First-principles data

Sn2S (P6_3/mmc, hexagonal) by GGA-PBEsol (remark: without LO-TO splitting) → highest phonon wavenumber at q = 0 (without LO–TO splitting) 150 cm⁻¹
GaInTe5 (Cmc2_1, orthorhombic) by r²SCAN+D3(BJ) → direction-averaged hole mass mh (harmonic mean) 0.376 m0, Γ-point frequency of the computational cell's topmost phonon branch 234.7 cm⁻¹, mixing energy relative to In2Te5 and Ga2Te5 in the Cc structure 7.984 meV per atom
CoAm2O4 (P-1) by r²SCAN+U (remark: Two compounds that might be among its lowest competing phases, Co5Am6O15 (structure by analogy, space group R32, with 26 atoms in its primitive cell) and Co3Am4O10 (structure by analogy, space group P2_1/c, with 68 atoms in its primitive cell), went uncalculated, so the energy above the hull may be too low) → energy above the hull (EAH) 188 meV per atom
Ir6Rh3Cr (P2_1/m, monoclinic) by r²SCAN → E_f -0.08 eV per atom
ZnSr2N2 (I4/mmm, tetragonal), at 600 K by r²SCAN → κL 3.5 W/mK, isotopically pure κph 3.5 W/mK, lattice contribution to the thermal conductivity with 100 nm grains 2.9 W/mK, lattice contribution to the thermal diffusivity 1.7 mm²/s, heat capacity at constant volume (Cv) 2.09 MJ/(m³ K), mode-heat-capacity-weighted average anharmonic linewidth as a percentage of frequency 5.0
MgZn2-type Ru2Sm by r²SCAN → shear modulus of elasticity 32.3 GPa, Young's modulus 90.9 GPa, Poisson's ratio 0.41, ρ_calc 10.8 g/cc, inverse volume compressibility 161 GPa
Cu2MgGe (Cmcm, orthorhombic) by r²SCAN → optical absorption per unit volume of a small spherical particle in water between 400 and 700 nm 19 μm²/μm³, optical absorption per unit volume of a small spherical particle in water between 700 and 1350 nm 4.9 μm²/μm³
vanadium disilicide (VSi2) (I4/mmm, tetragonal) by r²SCAN → optical absorption per unit volume of a small spherical particle in water between 400 and 700 nm 7.0 μm²/μm³, optical absorption per unit volume of a small spherical particle in water between 700 and 1350 nm 7.7 μm²/μm³